Crystal	Symmetry	Functional	Result
HfZr3Pt2	P4mm	MS-B86bl	unit-cell volume 117.8 Å³; number of atoms in the cell 6
Ca5VP4	Pmc21, no. 26	r2SCAN	cell volume (20 atoms) 477.8 Å³; volume per atom 23.89 Å³
Cs20Ag8BiCu2Ta9Te40	F222, no. 22	r²SCAN+rVV10	unit-cell volume (320 atoms) 12780 Å³
La2Pt3CuSi4	P-4m2	r2SCAN	volume of the conventional unit cell (10 atoms) 180.7 Å³
CaHfN2	R-3m, no. 166	r²SCAN+rVV10	unit-cell volume (hexagonal axes) 154.8 Å³; number of formula units Z 3
orthorhombic CaTiO3	Pnma	r2SCAN	conventional cell volume 222.8 Å³; number of atoms in the cell 20
Cs6OTeS	P3m1, no. 156	r²SCAN+D4	unit cell volume (Z = 1) 355.9 Å³
AgGaO2	I-42d	r²SCANh	unit cell volume 215.4 Å³; number of atoms in the cell 16; volume per atom 13.46 Å³
Mn3Ni2PdAs3	Amm2	r2SCAN	unit cell volume (18 atoms) 261.4 Å³
V	Im-3m, no. 229	MS2	cell volume V 26.38 Å³; number of atoms in the cell 2; volume per atom 13.19 Å³
K4CdBr6	R-3c	r²SCAN+rVV10	unit cell volume (hexagonal axes) 2130 Å³; number of atoms in the cell 66; volume per atom 32.28 Å³
ZrGeSi2S8	I-4	MACE-MPA-0 (machine-learned potential)	cell volume (Z = 2) 472.9 Å³